LiNO2 (No. 44); PBEsol; static dielectric constant 11.0
AcTlSe2 (No. 141); r2SCAN; static dielectric constant 20.6